Computed values

ordered In0.5Ga0.5Se, nanosheet, double layer, 180° relative rotation, Se facing a hollow of the other layer by rev-vdW-DF2 → bilayer binding energy 0.247 J m-2